First-principles data

Within r2SCAN+rVV10, Au₃Bi₃Sn in No. 148 is found to have an Au 5d orbital occupancy per atom of 9.6, an occupied Au 5d band center relative to the Fermi level of -5.00 eV, a Sn 5s orbital occupancy per atom of 1.8, an occupied Sn 5s band center relative to the Fermi level of -7.07 eV, a Sn 5p orbital occupancy per atom of 2.6 and an occupied Sn 5p band center relative to the Fermi level of -3.59 eV.
Within r2SCAN+rVV10, Cl₅La₄Tc in No. 12 is found to have a Cl 3p orbital occupancy per atom of 5.4 and an occupied Cl 3p band center relative to the Fermi level of -6.00 eV.
Within r2SCAN+rVV10, AgGeO₃ in No. 51 is found to have an O 2p orbital occupancy per atom of 5.0 and an occupied O 2p band centre relative to the VBM of -3.72 eV.
Within DFT-r2SCAN, Mg2Hg2RuO6 in C2/m is found to have a Hg 5d orbital occupancy per atom of 9.7, an occupied Hg 5d band centre relative to the VBM of -7.77 eV, a Ru 4d orbital occupancy per atom of 5.9, an occupied Ru 4d band centre relative to the VBM of -3.25 eV, an O 2p orbital occupancy per atom of 5.1 and an occupied O 2p band centre relative to the VBM of -3.86 eV.
Co₄Ge₂Hf₃Si₂ in No. 71 was studied in DFT-r2SCAN, where its Hf 5d orbital occupancy per atom equals 3.2, its occupied Hf 5d band center relative to the Fermi level equals -2.96 eV, its Co 3d orbital occupancy per atom equals 7.9, its occupied Co 3d band center relative to the Fermi level equals -1.99 eV, its Ge 4s orbital occupancy per atom equals 1.3 and its occupied Ge 4s band center relative to the Fermi level equals -9.55 eV.
MgPdRhY in No. 216 was studied in DFT-r2SCAN, where its Y 4d orbital occupancy per atom equals 2.2, its occupied Y 4d band center relative to the Fermi level equals -2.80 eV, its Rh 4d orbital occupancy per atom equals 8.6, its occupied Rh 4d band center relative to the Fermi level equals -2.26 eV, its Pd 4d orbital occupancy per atom equals 9.4 and its occupied Pd 4d band center relative to the Fermi level equals -3.52 eV.
Cd₃Cl₂O₆Se₂ in No. 12 was studied in DFT-r2SCAN, where its Cd 4d orbital occupancy per atom equals 9.9, its occupied Cd 4d band centre relative to the VBM equals -6.48 eV, its Se 4p orbital occupancy per atom equals 2.1, its occupied Se 4p band centre relative to the VBM equals -4.67 eV, its Cl 3p orbital occupancy per atom equals 5.7 and its occupied Cl 3p band centre relative to the VBM equals -1.59 eV.
BaIn₂LaRu in No. 123 was studied in DFT-r2SCAN, where its Ru 4d orbital occupancy per atom equals 7.4, its occupied Ru 4d band center relative to the Fermi level equals -2.29 eV, its In 5s orbital occupancy per atom equals 1.3, its occupied In 5s band center relative to the Fermi level equals -5.59 eV, its In 5p orbital occupancy per atom equals 2.3 and its occupied In 5p band center relative to the Fermi level equals -1.85 eV.
Within DFT-r2SCAN, GeP₂Pd₈ in No. 12 is found to have a P 3p orbital occupancy per atom of 3.4 and an occupied P 3p band center relative to the Fermi level of -5.44 eV.
Within r2SCAN+rVV10, C₄H₆N₄O₄ in No. 2 is found to have a N 2p orbital occupancy per atom of 3.3 and an occupied N 2p band centre relative to the VBM of -6.50 eV.
Bi₅K₆Zn in No. 59 was studied in r2SCAN+rVV10, where its K 3p orbital occupancy per atom equals 6.0, its occupied K 3p band center relative to the Fermi level equals -14.84 eV, its Zn 3d orbital occupancy per atom equals 10, its occupied Zn 3d band center relative to the Fermi level equals -7.06 eV, its Bi 6s orbital occupancy per atom equals 1.8 and its occupied Bi 6s band center relative to the Fermi level equals -10.27 eV.
Within DFT-r2SCAN, C₂CrU in No. 62 is found to have a U 6d orbital occupancy per atom of 2.8, a U 5f orbital occupancy per atom of 2.7, an occupied U 5f band center relative to the Fermi level of -1.52 eV, a Cr 3d orbital occupancy per atom of 4.8, an occupied Cr 3d band center relative to the Fermi level of -2.62 eV and a C 2p orbital occupancy per atom of 3.0.
Within r2SCAN+U, CuMn₂O₂₄P₆Ti₃ in No. 1 is found to have a Cu 3d orbital occupancy per atom of 9.1, an occupied Cu 3d band centre relative to the VBM of -2.27 eV, a Mn 3d orbital occupancy per atom of 5.1, an occupied Mn 3d band centre relative to the VBM of -3.11 eV, a Ti 3d orbital occupancy per atom of 1.9 and an occupied Ti 3d band centre relative to the VBM of -5.68 eV.
AlInMnS₄ in No. 82 was studied in DFT-r2SCAN, where its S 3p orbital occupancy per atom equals 4.8 and its occupied S 3p band centre relative to the VBM equals -2.48 eV.
Within r2SCAN+rVV10, Rb2BiNpSe4 in P2/m is found to have a Rb 4p orbital occupancy per atom of 6.0, an occupied Rb 4p band centre relative to the VBM of -11.55 eV, a Bi 6s orbital occupancy per atom of 2.0, an occupied Bi 6s band centre relative to the VBM of -10.80 eV, a Bi 6p orbital occupancy per atom of 2.2 and a Np 6d orbital occupancy per atom of 1.9.
Within DFT-r2SCAN, BiF₆Rb₂Tl in No. 14 is found to have a Rb 4p orbital occupancy per atom of 6.0, an occupied Rb 4p band centre relative to the VBM of -9.45 eV, a Tl 6s orbital occupancy per atom of 1.9, an occupied Tl 6s band centre relative to the VBM of -2.96 eV, a Tl 6p orbital occupancy per atom of 0.4 and an occupied Tl 6p band centre relative to the VBM of -3.76 eV.